Calculated properties

r2SCAN+D3(BJ)-ATM gives FrTl2NbS4 (I-42m, No. 121) an average high-frequency dielectric constant of 5.035, a static refractive index n(0) averaged over directions of 2.244 and an optical anisotropy Δn (ne − no) of -0.326.
HSE06 with spin–orbit coupling gives the junction between Zn0.125Cd0.25Mg0.625S0.125Se0.875 and CdS0.75Se0.1875Te0.0625 (substrate: InP(001)) a conduction band offset Ec(CdS0.75Se0.1875Te0.0625) − Ec(Zn0.125Cd0.25Mg0.625S0.125Se0.875) of -0.792 eV, a valence band offset Ev(Zn0.125Cd0.25Mg0.625S0.125Se0.875) − Ev(CdS0.75Se0.1875Te0.0625) of -0.346 eV, a calculated band gap of Zn0.125Cd0.25Mg0.625S0.125Se0.875 of 2.768 eV and a calculated band gap of CdS0.75Se0.1875Te0.0625 of 1.631 eV.
DFT (r2SCAN) gives BaCa5Ag6 (Cmmm, No. 65) an unscreened Drude ħω_p of 4.60 eV, a lowest principal unscreened plasma frequency of 4.49 eV, a lowest plasmon energy of 7.07 eV, a −ε1/ε2 at 633 nm of 0.23, a total solar absorptance of an opaque surface of 35 % and a luminous transmittance of a 10 nm thick film of 41 %.
DFT (r2SCAN) predicts that ZrPSe (Immm, No. 71) has an interband ε2 at 3 eV of 15 and an interband ε2 at 5 eV of 13.
DFT (r2SCAN) predicts that Y2Cu2In (P4/mbm, No. 127) has an absorption cross section per unit volume of a small sphere in water from 400 to 700 nm of 20 μm²/μm³ and an absorption cross section per unit volume of a small sphere in water from 700 to 1350 nm of 6.1 μm²/μm³.
r2SCAN+rVV10 predicts that KPdUSe3 (Cmcm, No. 63) has an energy above the ground-state hull of 0.0 meV atom⁻¹, a cohesive energy (E_coh) of 4.53 eV/atom, a calculated density of 6.73 g/cm3 and an energy of formation including the spin-orbit interaction of -1.289 eV/atom.
DFT (PBEsol) gives Bi2In2S3O3 (P1, No. 1) a K0 of 65 GPa.
DFT (r2SCAN) gives KSbIF3 (P-1, No. 2) an E(VB) − E(VB−1) of 0.01 eV.
hybrid DFT (HSE06) gives BaPd2P2 (P4/mmm, No. 123) a DOS near EF (about ±0.2 eV) of 0.162 states/eV per atom.
DFT (r2SCAN) gives LaSc2O4 (Cmcm, No. 63) a resistivity ρ at 300 K of 56.7 micro-ohm cm.
DFT (r2SCAN) predicts that Y6GeS5 (C2/m, No. 12) has a K0 of 91 GPa.
DFT (r2SCAN) predicts that IrZn4 (Im-3m) has an iridium 5d occupation number per atom of 8.7, an occupied Ir 5d band centre relative to EF of -2.47 eV, a zinc 3d occupation number per atom of 10 and an occupied Zn 3d band centre relative to EF of -6.84 eV.
hybrid DFT (HSE06) predicts that Hg5Te4S (R3m, No. 160) has a calculated fundamental gap including spin–orbit effects of 0.00 eV.
r2SCAN+rVV10 gives C22H28I4N4O2PtS2 (P-1, No. 2) an electron mass 2° off the [110] direction of 0.43 m0 and an electron mass 3° off the [1−10] direction of 1.9 m0.
HSE12s gives SrHg2Mg2 (I4/mmm) (remark: without LO-TO splitting) a highest-frequency Γ mode without LO–TO splitting of 229 cm^-1.
r2SCAN+rVV10 gives Ru (0001)/Sb2Se3 (100) a minimum distance across the interface d_min of 2.38 Å and an interfacial dipole shift of 0.12 eV.
DFT (PBEsol) gives the (11-20) surface of Ba4SiGe (R-3m) (5.5 Å film) a surface electron affinity χ of 2.12 eV.
DFT (r2SCAN) gives Be6CdHgTe8 (F-43m, No. 216) a ΔEf of -0.38 eV/atom.
r2SCAN+rVV10 predicts that K2AlP2S7 (C2/m, No. 12) has a volume per atom of 24.2 A^3/atom.
r2SCAN+rVV10 predicts that Ta3N5 (110)/B6O (01-12) has a work per unit area to separate the interface into two free surfaces of 2.48 J m⁻², a minimum distance across the interface d_min of 1.49 Å and an interfacial dipole shift of -0.63 eV.
vdW-DF3-opt2 predicts that Sr(NO3)2 (strontium dinitrate) (Pa-3, No. 205) has a ΔEf of -1.26 eV/atom. Experiment gives it a formation enthalpy of -978.2 kJ/mol (298 K).
DFT (r2SCAN) gives Ca3Ag2Au4 (C2/m, No. 12) a CIE 1976 lightness of 82, a CIELAB red-green coordinate a* of -3, a CIE b* of 3 and a chroma in the CIE L*a*b* colour space of 4.
r2SCAN+rVV10 gives Ag2BiInS4 (Pmn21, No. 31) (T = 300 K) a phonon frequency at which cumulative κ_lat reaches 50% of the total of 22 cm^-1 and a phonon frequency at which cumulative κ_lat reaches 90% of the total of 162 cm^-1.
PBE0 predicts that CsTaO3 (cesium metatantalate) (Pbcm, No. 57) has a magnetic moment of 0.00 μB/atom.
r2SCAN with spin–orbit coupling gives MnSnVF6 (P-31c, No. 163) a MAE/V of 0.080 MJ/m³, an E_MCA of 0.033 meV per magnetic atom and a spin magnetization of 0.17 T.
DFT (r2SCAN) gives Ti4ZrN4 (I4/m, No. 87) (fixed Hf4ZrN4 cell) a frequency of the lowest Γ-point optical mode (negative values denote imaginary frequencies) of 133.2 cm^-1.
DFT (r2SCAN) predicts that CaAg2SnSe4 (I-4, No. 82) has a frequency of the lowest Γ-point optical mode (negative values denote imaginary frequencies) of 19.02 cm^-1, an average lattice thermal conductivity at room temperature of 0.360 W m-1 K-1, a phonon thermal conductivity along the c-axis at room temperature of 0.366 W m-1 K-1 and an average κL at room temperature (isotopically pure) of 0.361 W m-1 K-1.
DFT (r2SCAN) predicts that ScCoIr (Imma, No. 74) has a Co quadrupolar coupling constant CQ (absolute value) of 45.0 MHz and a position of the highest-frequency peak in the cobalt NQR spectrum of 9.10 MHz.
r2SCAN+U+rVV10 predicts that diaboleite (Pb2Cu(OH)4Cl2) has a TN of 11 K, a TMF of 22 K, a Weiss constant θ of -23 K, a magnon bandwidth of 11 meV, a max. magnon speed of 7.2 km/s and a magnon velocity (minimum) of 0.64 km/s.
DFT (r2SCAN) predicts that Rb2Ca2O3 (P21/c, No. 14) has an energy above the ground-state hull of 65 meV atom⁻¹, a cohesive energy (E_coh) of 4.26 eV/atom and a calculated density of 3.43 g/cm3.
DFT (r2SCAN) predicts that KNiPuS3 (Cmcm, No. 63) has an absolute local spin moment on Ni including SOC of 1.03 μ_B and an absolute local spin moment on Pu including SOC of 4.05 μ_B.
DFT (r2SCAN) predicts that La3PtCu2In3 (P-62m, No. 189) has a spectral position of the reflectivity minimum of 740 nm and a reflectivity at the dip of 52 %.